Calculated properties

PBE run on hcp Nb (P63/mmc) finished: cell volume V = 37.74 Å³, number of atoms in the cell = 2, volume per atom = 18.87 Å³
LDA run on Si2GeO6 (C222) finished: cell volume V (18 atoms) = 259.3 Å³, volume per atom = 14.40 Å³
r²SCAN run on NaCaLuF6 (P3) finished: unit cell volume (9 atoms) = 106.4 Å³
r²SCAN run on Nd15Al16O48 (R32) finished: cell volume V (hexagonal axes) = 2541 Å³, number of formula units Z = 3
r2SCAN+rVV10 run on Ba8Pd3Ag (R-3m) finished: cell volume (hexagonal axes) = 1631 Å³, number of formula units Z = 3
r²SCAN run on Cs2Li2SiO4 (P-1) finished: conventional cell volume = 287.3 Å³, number of formula units Z = 2, volume per atom = 15.96 Å³
PET-MAD-S 1.6 (machine-learned potential) run on Li2TaNbO6 (R3) finished: unit cell volume (hexagonal axes) = 314.9 Å³, number of formula units Z = 3
r2SCAN+D4 run on BaCuAlH6 (F-43m) finished: volume of the conventional unit cell = 415.6 Å³, number of atoms in the cell = 36